Computed values

## orthorhombic K2PdSe2 (Immm)
an independent-particle absorption spectrum (r²SCAN, shifted to HSE06's gap) results
independent-particle electronic dielectric constant: 5.90
calculated absorption onset relative to the band gap: 0.87 eV

## orthorhombic Ca(N3)2 (Ccce), gap: own, wavelength: 589, thickness: 500
r²SCAN with independent particles and r²SCAN's gap results
independent-particle electronic dielectric constant: 3.95

## rhombohedral InAl4P5 (R3m), gap: HSE06, wavelength: 589, thickness: 500
r²SCAN with independent particles and HSE06's gap results
independent-particle electronic dielectric constant: 7.57

## monoclinic Ga2Te3 (Cc)
r²SCAN with independent particles and HSE06's gap results
independent-particle electronic dielectric constant: 9.35
spread in the absorption edge across light polarizations: 0.32 eV
theoretical maximum solar cell efficiency for a film 500 nm thick: 22.1 %
α at λ = 589 nm: 10.59 per μm